{"formula": "NbOCl3", "sg": "P42/mnm", "xc": "r²SCAN+rVV10", "electron density of states mass [m_e]": 2.7, "effective density of conduction states at 300 K [per cm³]": 1.1e+20, "distance to the next conduction band [eV]": 0.00, "hole mass [m_e]": 3.2, "hole density of states mass [m_e]": 8.0, "effective density of valence states at 300 K [per cm³]": 5.7e+20}
{"formula": "lithium barium chromium nitride (Li3BaCrN3)", "sg": "R-3, No. 148", "xc": "DFT-r2SCAN", "electron density of states mass [m_e]": 5.3, "effective density of conduction states at 300 K [per cm³]": 3.1e+20, "distance to the next conduction band of its spin [eV]": 0.04, "hole mass [m_e]": 2.6, "hole density of states mass [m_e]": 2.6, "effective density of valence states at 300 K [per cm³]": 1.1e+20}
{"formula": "Li4TcO4", "sg": "P-1", "xc": "DFT-r2SCAN", "electron density of states mass [m_e]": 15, "effective density of conduction states at 300 K [per cm³]": 1.5e+21, "distance to the next conduction band of its spin [eV]": 0.01, "hole mass [m_e]": 49, "hole density of states mass [m_e]": 17, "effective density of valence states at 300 K [per cm³]": 1.8e+21}
{"formula": "titanium tantalum vanadium oxide (TiTaV2O6)", "sg": "P1, No. 1", "xc": "r²SCAN+U", "electron density of states mass [m_e]": 5.8, "effective density of conduction states at 300 K [per cm³]": 3.5e+20, "distance to the next conduction band of its spin [eV]": 0.05, "hole mass [m_e]": 5.5, "hole density of states mass [m_e]": 7.2, "effective density of valence states at 300 K [per cm³]": 4.8e+20}
{"formula": "lead protactinium selenide (Pb3Pa2Se8)", "sg": "C2/m, No. 12", "xc": "r²SCAN+rVV10", "electron density of states mass [m_e]": 7.2, "effective density of conduction states at 300 K [per cm³]": 4.8e+20, "distance to the next conduction band [eV]": 0.05, "hole mass [m_e]": 0.92, "hole density of states mass [m_e]": 1.5, "effective density of valence states at 300 K [per cm³]": 4.5e+19}
{"formula": "La7MnCl12", "sg": "R-3", "xc": "r²SCAN+rVV10", "electron density of states mass [m_e]": 6.9, "effective density of conduction states at 300 K [per cm³]": 4.5e+20, "distance to the next conduction band of its spin [eV]": 0.09, "hole mass [m_e]": 13, "hole density of states mass [m_e]": 7.0, "effective density of valence states at 300 K [per cm³]": 4.7e+20}
{"formula": "rubidium neptunium plutonium oxide (Rb2NpPuO6)", "sg": "Fm-3m, No. 225", "xc": "DFT-r2SCAN", "electron density of states mass [m_e]": 4.5, "effective density of conduction states at 300 K [per cm³]": 2.4e+20, "distance to the next conduction band of its spin [eV]": 0.04, "hole mass [m_e]": 21, "hole density of states mass [m_e]": 12, "effective density of valence states at 300 K [per cm³]": 1e+21}
{"formula": "Li2CeVO4", "sg": "I-4m2", "xc": "r²SCAN+U", "electron density of states mass [m_e]": 50, "effective density of conduction states at 300 K [per cm³]": 8.8e+21, "distance to the next conduction band of its spin [eV]": 0.00, "hole mass [m_e]": 5.5, "hole density of states mass [m_e]": 10, "effective density of valence states at 300 K [per cm³]": 8.2e+20}
{"formula": "scandium hafnium oxide (Sc2Hf2O7)", "sg": "C2/m, No. 12", "xc": "DFT-r2SCAN", "electron density of states mass [m_e]": 2.9, "effective density of conduction states at 300 K [per cm³]": 1.2e+20, "distance to the next conduction band [eV]": 0.36, "hole mass [m_e]": 3.1, "hole density of states mass [m_e]": 3.8, "effective density of valence states at 300 K [per cm³]": 1.9e+20}
{"formula": "indium gallium chromium oxide (InGaCr2O6)", "sg": "R3, No. 146", "xc": "r²SCAN+U", "electron density of states mass [m_e]": 2.9, "effective density of conduction states at 300 K [per cm³]": 1.2e+20, "distance to the next conduction band of its spin [eV]": 0.32, "distance to the conduction bottom of the other spin [eV]": 0.22, "hole mass [m_e]": 4.2, "hole density of states mass [m_e]": 6.5}
{"formula": "potassium cerium uranium sulfide (K3CeU2S6)", "sg": "C2/m, No. 12", "xc": "r²SCAN+rVV10", "electron density of states mass [m_e]": 0.65, "effective density of conduction states at 300 K [per cm³]": 1.3e+19, "distance to the next conduction band of its spin [eV]": 0.37, "distance to the conduction bottom of the other spin [eV]": 0.40, "hole mass [m_e]": 2.4, "hole density of states mass [m_e]": 5.9}
{"formula": "mercury neptunium iodide (HgNp2I6)", "sg": "P-31m, No. 162", "xc": "r²SCAN+rVV10", "electron density of states mass [m_e]": 39, "effective density of conduction states at 300 K [per cm³]": 6.2e+21, "distance to the next conduction band of its spin [eV]": 0.00, "hole mass [m_e]": 0.87, "hole density of states mass [m_e]": 0.79, "effective density of valence states at 300 K [per cm³]": 1.8e+19}
{"formula": "lanthanum palladium fluoride (LaPdF6)", "sg": "Fm-3m, No. 225", "xc": "DFT-r2SCAN", "electron density of states mass [m_e]": 1.3, "effective density of conduction states at 300 K [per cm³]": 3.7e+19, "distance to the next conduction band of its spin [eV]": 0.50, "hole mass [m_e]": 1.4, "hole density of states mass [m_e]": 4.3, "effective density of valence states at 300 K [per cm³]": 2.2e+20}
{"formula": "K3CrRh2Se6", "sg": "C2/m", "xc": "DFT-r2SCAN", "electron density of states mass [m_e]": 1.8, "effective density of conduction states at 300 K [per cm³]": 6e+19, "distance to the next conduction band of its spin [eV]": 0.10, "hole mass [m_e]": 1.5, "hole density of states mass [m_e]": 2.4, "effective density of valence states at 300 K [per cm³]": 9.3e+19}
{"formula": "copper gallium telluride (CuGa5Te8)", "sg": "P-42m, No. 111", "xc": "r²SCAN+rVV10", "electron density of states mass [m_e]": 0.37, "effective density of conduction states at 300 K [per cm³]": 5.7e+18, "distance to the next conduction band [eV]": 0.00, "hole mass [m_e]": 0.62, "hole density of states mass [m_e]": 2.7, "effective density of valence states at 300 K [per cm³]": 1.1e+20}
{"formula": "silver arsenide (Ag2As3)", "sg": "C2/m, No. 12", "xc": "DFT-r2SCAN", "electron density of states mass [m_e]": 0.82, "effective density of conduction states at 300 K [per cm³]": 1.9e+19, "distance to the next conduction band [eV]": 0.47, "hole mass [m_e]": 0.68, "hole density of states mass [m_e]": 2.5, "effective density of valence states at 300 K [per cm³]": 9.8e+19}